Calculated properties

Sr8O7(O2) (P4/mmm); r2SCAN meta-GGA; average surface energy of the equilibrium crystal shape 0.51 J/m^2; percentage of total facet area from the dominant form in the equilibrium morphology 45 %; Wulff shape flatness 1.74; elongation of the equilibrium morphology 1; sphericity of the Wulff shape 0.79; energy of formation for a particle 5 nanometres in size -2.716 eV/atom
Sc₄PdZnAl₂ (R3̄m); r2SCAN meta-GGA; Zn quadrupolar coupling constant CQ (absolute value) 1.65 MHz; Zn NQR frequency ν_NQR (highest line) 0.494 MHz; EFG Vzz (Al) -0.05 ×10²¹ V/m²; electric field gradient asymmetry η at the aluminum nucleus 0.00; Al quadrupolar coupling constant CQ (absolute value) 0.160 MHz; Al NQR frequency ν_NQR (highest line) 0.048 MHz
CrBr₃(0001) (R3̄) on top of Cs₂GeF₆(111) (Fm3̄m); r²SCAN+rVV10; W_sep 0.182 J/m^2; shortest nearest-neighbour distance across the interface 3.41 angstrom; interface dipole Δ 0.229 eV
RbK₂IrH₆ (Fm3̄m); r²SCAN shifted to the HSE06 gap; photon energy at which the direct absorption coefficient reaches 10 μm⁻¹ 5.86 eV; direct optical absorption coefficient α at λ = 589 nm 0.00 per μm; ideal solar cell efficiency η (thickness L = 0.5 μm, direct absorption) 0.0 %
BaIrGeO₆ (P312); vdW-DF-C09; net magnetization 0.17 μ_B/atom
Sn₄GeSi₃ (P3m1), pressure: 3 GPa; DFT (PBEsol); volume per atom 25.7 Å^3/atom
BaSnS₃ (Pnma), S vacancy (VS), 4c site at fractional coordinates (0.34, 0.25, 0.5), growth optimized for forming this defect; r²SCAN+rVV10 with HSE06 band edges; E_f(q = +2, EF = E_VBM) -1.07 eV; E_f(q = 0, EF = E_VBM) 1.42 eV
C₂₆H₂₂Cu₃N₈O₁₀ (P1̄); r²SCAN+rVV10; μ_0M_s 0.018 T
Zr₃Nb₅Cu₄ (P4/mmm); r2SCAN meta-GGA (remark: the magnetic order is undecided); largest atom-resolved magnetic moment 0.20 μB; μ_0M_s 0.02 T; absolute value of the spin polarization at EF 2 %; energy gain of the FM state over the most stable alternative spin configuration 0.0 meV per magnetic atom
SrNbGe₃ (P6₃/mmc); r2SCAN meta-GGA; wavelength of the dip in R(λ) 530 nm; minimum reflectance of the dip 47 %
LiPuCl₅ (C2/c); r²SCAN+rVV10; absolute local spin moment on Pu including SOC 3.66 μB; net μ_spin (SOC) 3.85 μB per formula unit
PbY₆O₁₂ (P1̄); HSE06 hybrid DFT; computed Eg^dir 1.78 eV; computed SOC-corrected band gap 1.69 eV
Nb6FeSn2 (P31m), neutral Nb vacancy (13-fold site), 27-atom cell, from the pure elements; MACE-MPA-0 (machine-learned potential); formation energy 1.41 eV
Cr3Si-type Mo₃Si; r²SCAN with the coupling to phonons; r2SCAN electronic specific heat coefficient γ, including any spin-orbit correction 5.89 mJ/(mol K²)
C22H10N8PtS8 (P-1); r²SCAN+rVV10; [11̄0]-direction electron mass 3.8 m₀
BaCa3Pd (I4mm); r²SCAN+rVV10; EFG Vzz (Ba) -0.87 ×10²¹ V/m²; electric field gradient asymmetry η at the barium nucleus 0.00; Ba quadrupolar coupling constant CQ (absolute value) 4.95 MHz; Ba NQR frequency ν_NQR (highest line) 2.48 MHz; EFG Vzz (Pd) 3.43 ×10²¹ V/m²; electric field gradient asymmetry η at the palladium nucleus 0.00
Ag2GeF6 (P21/c), holes; HSE06+SOC (remark: The holes are so heavy that they may hop rather than move in bands, which the calculation assumes); Seebeck coefficient at 600 K and a carrier concentration of 1e+18 cm⁻³ 873 μV/K; Seebeck coefficient at 600 K and a carrier concentration of 1e+19 cm⁻³ 675 μV/K; Seebeck coefficient at 600 K and a carrier concentration of 1e+20 cm⁻³ 476 μV/K; Seebeck coefficient at 600 K and a carrier concentration of 1e+21 cm⁻³ 276 μV/K
Na₃Nd₂YTe₆ (C2/m); r²SCAN+rVV10 (remark: 4f levels left out); hull distance 2 meV atom⁻¹; ρ 5.20 g/cc; E_form (SOC) -1.563 eV/atom
Y₃ScO₆ (Cmc2₁), substitutional Zr on the Sc site (ZrSc); r²SCAN with HSE06 band edges; donor level (0/+1) above Ev 4.44 eV; donor level (0/+1) below Ec 0.96 eV
Ca₃TeS₂ (P3̄m1); r²SCAN+SOC; 900 K conductivity-to-relaxation-time ratio (undoped) 0.0022 ×10¹⁸ per Ω m s
K₂PdS₂ (Cmc2₁); r2SCAN meta-GGA; θD from the mean sound velocity 242.0 K
Dy₂Cr₂C₃ (C2/m); r2SCAN meta-GGA; incompressibility 157 GPa
Mg₂ZnSSe₂ (Imm2); r²SCAN+SOC; computed band-gap energy 2.78 eV
MgNi7Sb2 (I4/mmm), 121Sb Mössbauer spectrum; r2SCAN meta-GGA; antimony isomer shift referenced to InSb 1.94 mm/s; nuclear quadrupole coupling constant of antimony 4.17 mm/s; EFG Vzz (Sb) -9.50 ×10²¹ V/m²; electric field gradient asymmetry η at the antimony nucleus 0.00
CuAuSe₄(100) slab (P2₁/m), Cu termination above Se, from the bulk band edges; r2SCAN meta-GGA; conduction band minimum below the vacuum level 4.48 eV
Ag₂S (Cmcm); r2SCAN meta-GGA; formation energy -0.13 eV/atom [experimental value: Ag2S (α): formation enthalpy -31.31 kJ/mol (298 K)]
Hf2FeCo (P4/mmm); r2SCAN meta-GGA; absorption cross section per particle volume (C_abs/V) for a small sphere immersed in water, 400 to 700 nm 10 μm²/μm³; absorption cross section per particle volume (C_abs/V) for a small sphere immersed in water, 700 to 1350 nm 7.0 μm²/μm³
Tl₂HgI₂F₂ (C2/m); r²SCAN+SOC; valence-band spin-splitting energy 0.00 meV; spin-splitting coefficient αVB 0.00 eV Å; conduction band spin-splitting energy 0.00 meV; linear spin-splitting coefficient of the conduction band 0.00 eV Å
MgZnO₂ (R3̄m); r²SCAN shifted to the HSE06 gap; photon energy at which the direct absorption coefficient reaches 1 μm⁻¹ 5.06 eV; computed energy difference ΔE (absorption onset minus band gap) 0.58 eV; photon energy at which the direct absorption coefficient reaches 10 μm⁻¹ 5.57 eV; direct optical absorption coefficient α at λ = 589 nm 0.00 per μm; ideal solar cell efficiency η (thickness L = 0.5 μm, direct absorption) 0.0 %
Mg₃RhPd (Cmcm); r2SCAN meta-GGA; wavelength of the dip in R(λ) 410 nm; minimum reflectance of the dip 46 %
WNi₄Al (F4̄3m); RPA@PBEsol (remark: doubtful: it includes the strain energy of another functional's geometry); formation energy -0.02 eV/atom
Sr₂LaMg₉(101̄1) slab (R3̄m), half a plane of La termination above Mg; r2SCAN meta-GGA; out-of-plane displacement of outer lanthanum atoms (positive away from the slab centre) -0.58 angstrom